Calculated properties

| Formula | Space group | Functional | RPA underestimation of the cohesive energy [eV atom⁻¹] |
|---|---|---|---|
| LiPN2 | I-42d | derived from diffusion Monte Carlo on cohesion (with LDA's fixed nodes) and from the RPA on formation and cohesion (on r2SCAN's orbitals) | 0.21 |
| PN2H | P2_12_12_1 | derived from diffusion Monte Carlo on cohesion (with LDA's fixed nodes) and from the RPA on formation and cohesion (on r2SCAN's orbitals) | 0.19 |